First-principles data

Crystal & Space group & Functional & Remark & Result \\
\hline
SrMgTi$_2$O$_6$ & No. 225 & rigid-ion Morse (force field) & - & unit-cell volume (Z = 4) 464.2 Å³; volume per atom 11.60 Å³ \\
Pb2InTaO6 & P4/mmm & MACE-MPA-0 (machine-learned potential) & - & unit-cell volume (10 atoms) 143.1 Å³ \\
HgSe & R3m & Stillinger-Weber (force field) & - & unit-cell volume (hexagonal axes, 18 atoms) 506.7 Å³ \\
delafossite CuAlO2 & R-3m & PBE & - & unit-cell volume (hexagonal axes, 12 atoms) 123.6 Å³ \\
defect chalcopyrite HgIn$_2$Te$_4$ & No. 82 & r²SCAN & - & unit-cell volume 507.6 Å³; number of atoms in the cell 14 \\
ScH$_2$F & No. 123 & PBE & - & unit-cell volume (Z = 1) 61.42 Å³ \\
chalcopyrite LiInTe2 & I-42d & LDA & - & unit-cell volume 497.1 Å³; number of formula units Z 4 \\
CrCo2Cu & R-3m & PBE & - & unit-cell volume (hexagonal axes) 399.2 Å³; number of atoms in the cell 36 \\
Gd2NbO5 & P21/c & r²SCAN & - & unit-cell volume 443.2 Å³; number of atoms in the cell 32 \\
Ti6CoPt & I4/mmm & PET-OMat-S (machine-learned potential) & - & unit-cell volume (16 atoms) 252.2 Å³; volume per atom 15.76 Å³ \\
CaZrSb$_2$ & No. 160 & PBEsol & - & unit-cell volume (hexagonal axes, Z = 3) 329.8 Å³ \\
D022 TaAl3 & I4/mmm & HSE06 & - & unit-cell volume (8 atoms) 125.4 Å³ \\
Ba$_4$Ti$_3$O$_{10}$ & No. 64 & rigid-ion Morse (force field) & doubtful & unit-cell volume 942.2 Å³; number of formula units Z 4; volume per atom 13.86 Å³ \\
Au$_3$Ag$_3$In$_2$ & No. 47 & PET-OMat-S (machine-learned potential) & - & unit-cell volume (Z = 1) 151.5 Å³; volume per atom 18.94 Å³ \\
Lu$_2$AsPO$_8$ & No. 119 & PBEsol & - & unit-cell volume 283.4 Å³; number of formula units Z 2; volume per atom 11.81 Å³ \\
KLaHf$_2$O$_6$ & No. 44 & PBE & - & unit-cell volume 279.9 Å³; number of atoms in the cell 20 \\
TaW$_2$MoAs$_4$ & No. 25 & optB88-vdW & - & unit-cell volume (8 atoms) 135.0 Å³ \\
CuScZrS$_4$ & No. 74 & r²SCAN & - & unit-cell volume (28 atoms) 566.4 Å³; volume per atom 20.23 Å³ \\
Zn2TaNb3Ge4Sb2 & I4mm & PBEsol & - & unit-cell volume (24 atoms) 430.2 Å³ \\
PtGe2 & Cmce & r²SCAN & - & unit-cell volume 208.2 Å³; number of atoms in the cell 12; volume per atom 17.35 Å³ \\
A15 Nb$_3$Sb & - & PET-MAD-S 1.6 (machine-learned potential) & - & unit-cell volume 148.1 Å³; number of formula units Z 2 \\
YAlO3 & R-3c & HSE06 & - & unit-cell volume (hexagonal axes) 301.5 Å³; number of atoms in the cell 30 \\
GaAlN$_2$ & No. 156 & SevenNet-l3i5+D3(BJ) (machine-learned potential) & - & unit-cell volume (4 atoms) 43.74 Å³ \\
LiHfIrSn & F-43m & AM05 & - & unit-cell volume 259.9 Å³; number of formula units Z 4 \\